Computed values

Au2SnBi (P-6m2), Pb substituting for Bi, 1 in 8; HSE06; substitution energy: -0.05 eV
bixbyite In2O3 (Ia-3), Ca substituting for In (site 1 of 2), 1 in 16; r2SCAN; substitution energy: -0.61 eV
ScTeS (Cmcm), Br substituting for Te, 1 in 12; PBEsol; substitution energy: -0.95 eV
alpha-TiAu, Rh substituting for Au (Rh_Au), substituted fraction x = 1/16; r2SCAN; substitution energy: -0.15 eV
natisite-type Na2TiGeO5, Ga substituting for Ge (Ga_Ge), substituted fraction x = 1/4; r2SCAN; substitution energy: 2.01 eV
Sn4Ge3Si3 (Cm), Bi substituting for Ge (site 1 of 3), 1 in 9; PET-OMAD-S (machine-learned potential); substitution energy: 0.62 eV
Na3MoCl6 (P-31c), V substituting for Mo, 1 in 4; PBEsol; substitution energy: -1.51 eV
η-Ti4Cu2O, In substituting for Cu (In_Cu), substituted fraction x = 1/8; MACE-MPA-0 (machine-learned potential); substitution energy: 0.85 eV
Au1 Ga2 Pd2 (P4/mbm, no. 127), Cd substituting for Au (Cd_Au), substituted fraction x = 1/6; rev-vdW-DF2 (remark: doubtful: it includes the strain energy of another functional's geometry); substitution energy: -0.12 eV
Sr5RhAg2 (P-1), Ru substituting for Rh, 1 in 4; PBEsol; substitution energy: 1.86 eV
LaAgCdP2 (P3m1), Mg substituting for Ag, 1 in 9; SCAN+rVV10 (remark: doubtful: it includes the strain energy of another functional's geometry); substitution energy: -0.60 eV
PdAu4Ag4 (I4/mmm), Pt substituting for Ag, 1 in 12; r2SCAN+SOC (remark: doubtful: it includes the strain energy of another functional's geometry); substitution energy: 0.25 eV
cubic ZrC, Ge substituting for C (Ge_C), substituted fraction x = 1/16; HSE06; substitution energy: 2.74 eV
Ge4 Sn1 (C2/m, no. 12), Al substituting for Sn (Al_Sn), substituted fraction x = 1/6; r2SCAN; substitution energy: -0.49 eV
S3 Se1 Sn1 Ti1 (Imm2, no. 44), Sb substituting for Se (Sb_Se), substituted fraction x = 1/6; r2SCAN+SOC (remark: doubtful: it includes the strain energy of another functional's geometry); substitution energy: 1.30 eV
Ag8 Sn1 (I4/mmm, no. 139), Pb substituting for Ag (Pb_Ag) (next to 10 Ag and 2 Sn), substituted fraction x = 1/24; HSE06; substitution energy: 0.51 eV
Hg4 Mg1 Te5 (Cm, no. 8), Ga substituting for Hg (Ga_Hg) (site 3 of 4), substituted fraction x = 1/12; GAM (remark: doubtful: it includes the strain energy of another functional's geometry); substitution energy: -0.37 eV
As1 Hf1 Mo1 (P31m, no. 157), Ga substituting for As (Ga_As) (9-fold site), substituted fraction x = 1/9; HSE06 (remark: doubtful: it includes the strain energy of another functional's geometry); substitution energy: 1.60 eV
Cu1 Mo2 Ru1 (P4mm, no. 99), Pb substituting for Mo (Pb_Mo) (next to 2 Cu, 8 Mo and 4 Ru), substituted fraction x = 1/16; HSE06 (remark: doubtful: it includes the strain energy of another functional's geometry); substitution energy: 1.47 eV
Bi1 Sb3 Se4 Te2 (P1, no. 1), Sn substituting for Sb (Sn_Sb) (site 2 of 3), substituted fraction x = 1/9; r2SCAN+D3(BJ); substitution energy: -0.16 eV
BeHg3Zn2Te6 (Cm), Bi substituting for Te (next to 1 Hg and 3 Zn), 1 in 18; PBEsol; substitution energy: 1.57 eV
ilmenite-type ZnTiO3, Se substituting for Ti (Se_Ti), substituted fraction x = 1/8; r2SCAN; substitution energy: 8.95 eV
In2SeS (P63mc), Ga substituting for In (site 1 of 4), 1 in 24; HSE06+D3(BJ); substitution energy: -0.13 eV
Co1 Ga3 Ge2 Sc3 (P31m, no. 157), Cu substituting for Ge (Cu_Ge), substituted fraction x = 1/6; PBEsol; substitution energy: 0.62 eV